{"formula": "Lu₂SiO₅", "sg": "P2₁/c", "case": "at T = 300 K", "xc": "r2SCAN meta-GGA", "median mean free path of heat-carrying phonons [nm]": 47, "v_median of heat-carrying phonons [km/s]": 2.7, "median lifetime of heat-carrying phonons [ps]": 16}
{"formula": "NH₄GaBP₂O₈(OH)", "sg": "P2₁/c", "xc": "r2SCAN meta-GGA", "4p-projected electron count per Ga site in the occupied bands": 0.8, "centre of gravity of the occupied Ga 4p states with respect to the top of the valence band [eV]": -5.02, "2p-projected electron count per B site in the occupied bands": 1.1, "centre of gravity of the occupied B 2p states with respect to the top of the valence band [eV]": -6.52, "3p-projected electron count per P site in the occupied bands": 1.1, "centre of gravity of the occupied P 3p states with respect to the top of the valence band [eV]": -5.21}
{"formula": "CsPb₂MnBr₈", "sg": "P1̄", "xc": "r2SCAN+U+rVV10", "barycentre of the filled part of the Mn 3d band referenced to the Fermi energy [eV]": -3.96, "4p-projected electron count per Br site in the occupied bands": 5.4, "barycentre of the filled part of the Br 4p band referenced to the Fermi energy [eV]": -2.01}
{"formula": "Na3AlH6", "sg": "Fm-3m", "case": "(100) surface, ending in NaAlH4 over H, from the bulk band edges", "xc": "r2SCAN meta-GGA", "surface electron affinity (EA) [eV]": 0.96}